Simulation summary

## NaHCl2 [No. 58]
HSE06 results
unit-cell volume: 172.0 Å³
number of atoms in the cell: 8
volume per atom: 21.50 Å³

## Cu3AsS4 [No. 6]
PET-OMat-S (machine-learned potential) results
cell volume: 151.3 Å³
number of formula units Z: 1
volume per atom: 18.91 Å³

## Ca4CoO6 [R-3c]
r2SCAN+U results
conventional cell volume (hexagonal axes): 796.0 Å³
number of formula units Z: 6
volume per atom: 12.06 Å³

## AlInB2N4 [No. 121]
MACE-MPA-0 (machine-learned potential) results
unit cell volume: 147.3 Å³
number of atoms in the cell: 16

## PbTi8Si3N4 [No. 166]
MACE-MPA-0 (machine-learned potential) results
unit cell volume (hexagonal axes): 636.2 Å³
number of formula units Z: 3
volume per atom: 13.25 Å³

## In2PtZr [No. 123]
PET-OMat-S (machine-learned potential) results
unit cell volume: 80.63 Å³
number of atoms in the cell: 4
volume per atom: 20.16 Å³

## In4CuO7 [C2/m]
HSE12s results
volume of the conventional unit cell (24 atoms): 322.4 Å³

## Cs2Li2CdHgSe4 [C222]
PET-OMAD-S (machine-learned potential) results
volume of the unit cell: 547.3 Å³
number of formula units Z: 2

## InCsO [No. 69]
r2SCAN results
volume of the unit cell: 729.1 Å³
number of atoms in the cell: 24

## Cd5PbTe6 [No. 146]
LDA results
unit cell volume (hexagonal axes): 1266 Å³
number of formula units Z: 3

## PbGe2S3 [No. 62]
r2SCAN+rVV10 results
cell volume V (Z = 4): 546.0 Å³

## Sn5S3Se7 [No. 8]
MACE-MPA-0+D3(BJ) (machine-learned potential) results
volume of the unit cell: 736.1 Å³
number of formula units Z: 2
volume per atom: 24.54 Å³

## La3AgSiS7 [P63]
r2SCAN results
cell volume: 555.1 Å³
number of atoms in the cell: 24

## Zn2SnO4 (zinc orthostannate) [No. 55]
rigid-ion Morse (force field) results
unit cell volume (14 atoms): 158.9 Å³

## Sc2PSb [No. 123]
PBEsol results
unit cell volume: 85.51 Å³
number of formula units Z: 1

## cubic Laves phase lanthanum dialuminide
MACE-MPA-0 (machine-learned potential) results
volume of the conventional unit cell (24 atoms): 538.8 Å³

## CdPb2Cl6 [No. 139]
LDA results
unit cell volume (18 atoms): 438.6 Å³

## RuMg2RaH8 [No. 131]
r2SCAN results
cell volume V: 273.8 Å³
number of formula units Z: 2

## MnBiCa2Se4 [No. 123]
r2SCAN+rVV10 results
volume of the conventional unit cell (Z = 1): 203.1 Å³

## beta-MoB2 [R-3m]
PBEsol results
cell volume (hexagonal axes, Z = 6): 162.1 Å³

## rhombohedral barium bismuthate [No. 148]
SCAN+rVV10 results
cell volume (hexagonal axes): 493.8 Å³
number of formula units Z: 6
volume per atom: 16.46 Å³

## InGaSc3N5 [No. 44]
r2SCAN results
unit-cell volume: 225.7 Å³
number of formula units Z: 2

## CuMoO4 [No. 65]
MACE-MPA-0 (machine-learned potential) results
unit cell volume: 142.8 Å³
number of formula units Z: 2

## Cd7BeSeTe7 [R3m]
SevenNet-0 (machine-learned potential) results
conventional cell volume (hexagonal axes, Z = 3): 1614 Å³

## PdCoV6 [No. 123]
r2SCAN results
cell volume V: 105.3 Å³
number of formula units Z: 1

## AsTe7S16 [No. 166]
HSE06+D3 results
unit cell volume (hexagonal axes, Z = 3): 1643 Å³
volume per atom: 22.82 Å³

## SrBaSbCl [No. 160]
rev-vdW-DF2 results
volume of the conventional unit cell (hexagonal axes): 452.7 Å³
number of formula units Z: 3
volume per atom: 37.73 Å³

## AlNiIrFe [No. 47]
MS-B86bl results
unit cell volume: 50.41 Å³
number of atoms in the cell: 4

## CuY2Si3 [No. 187]
r2SCAN results
volume of the unit cell: 112.1 Å³
number of atoms in the cell: 6
volume per atom: 18.69 Å³

## GaInNiO4 [No. 91]
r2SCAN+U results
volume of the conventional unit cell (28 atoms): 315.0 Å³

## FeRhPd2 [P4/mmm]
PBEsol results
unit-cell volume: 54.82 Å³
number of atoms in the cell: 4
volume per atom: 13.70 Å³

## Ti3CN2 [No. 8]
PET-OMAD-S (machine-learned potential) results
cell volume V (Z = 2): 117.1 Å³
volume per atom: 9.761 Å³